Compound, Space group, Theory, Result
RbPuTeCl2, #63, r2SCAN+rVV10, net magnetization 0.34 T; spin polarization at the Fermi level 100 %
Li2FePuO6, #146, r2SCAN+U, net magnetization 0.66 T
Mn3Fe2Si3, #193, r2SCAN, net magnetization 1.54 T; spin polarization at the Fermi level -21 %
Y2ScAs2, #127, r2SCAN, net magnetization 0.077 T; spin polarization at the Fermi level 45 %
NiRh4Ir, C2/c, r2SCAN, net magnetization 0.36 T; spin polarization at the Fermi level 6 %
ScVMn4, R3m, r2SCAN, net magnetization 0.49 T; spin polarization at the Fermi level 40 %
Ni3Rh4Ir2, #12, r2SCAN, net magnetization 0.40 T; spin polarization at the Fermi level -15 %
MgV4O10, #2, r2SCAN+U, net magnetization 0.13 T
EuNp4N5, #166, r2SCAN, net magnetization 0.47 T; spin polarization at the Fermi level 6 %
LaFeNi4, P-6m2, r2SCAN, net magnetization 0.58 T; spin polarization at the Fermi level -49 %
Ag7NiF12, R-3, r2SCAN+U, net magnetization 0.14 T; spin polarization at the Fermi level -96 %
MgNiRhO4, Imma, r2SCAN+U, net magnetization 0.16 T; spin polarization at the Fermi level 100 %